DFT results

Compound  Symmetry  Theory  N(E$_F$) [per eV per atom]
Mg1 Rh1 Sr1 Zn2  P4/mmm  r²SCAN  0.40
Co1 Zn2 Zr1  Pmmn  r²SCAN  0.59
Ag2 Ba1 Zn4  I4/mmm  r²SCAN  0.28
Cu2 La3 Rh7  R$\bar{3}$m  r²SCAN  0.64
MnFeRu4Ga2  P4/mmm  r²SCAN  0.54
Ge2 Ru2 Sr1  I4/mmm  r²SCAN  0.36
Al5 La6 Mg1  Cmmm  r²SCAN  0.53
Fe3Rh4In  P4/mmm  r²SCAN  0.63
Sb4 Sc5 Se1  Immm  r²SCAN  0.26
Au1 C2 In1 Sc4  P$\bar{6}$m2  r²SCAN  0.38
Ag1 Dy1 Mg1  P$\bar{6}$2m  r²SCAN  0.75
Hf2FeSi2  P4/mbm  r²SCAN  0.33
Cu2 Mg3 Rh1  P$\bar{3}$m1  r²SCAN  0.36
K2PaWO6  Fm-3m  r²SCAN  0.43
Pt2 Sr1 Zn1  R$\bar{3}$m  r²SCAN  0.33
In1 S4 Ta2  Imm2  r²SCAN  0.32
Ti2Fe4Al3  P-3m1  r²SCAN  0.17
Ta1 W1  Fd$\bar{3}$m  r²SCAN  0.73
ordered Hf$_{0.5}$Zr$_{0.5}$Zn  P4/mmm  r²SCAN  0.18
Ag1 Ba2 O6 Rh1  I4/m  r²SCAN  0.20
Ni7 Pt5  P1  r²SCAN  0.79
Ca2Pd5SnGe2  P4/mbm  r²SCAN  0.42
Cd6 Sc1 Zr1  P$\bar{6}$m2  r²SCAN  0.40
Al2 Ca1 Ga2  I4/mmm  r²SCAN  0.31
Al3 Cu1 Sc4  P4/mmm  r²SCAN  0.58
SrMgAu11  C2/m  r²SCAN  0.24
BaPt2ZnAl  I-4m2  r²SCAN  0.42
Cu2 Pd1 Pt8  C2/m  r²SCAN  1.14
Th3P4-type U$_3$Sb$_4$  -  r2SCAN+rVV10  0.65
Al4 Ca3 Ga4  Immm  r²SCAN  0.25
Fe3Sb(PO4)4  Pm  r2SCAN+U  0.11
Ba1 Te2 Y1  R3m  r2SCAN+rVV10  0.67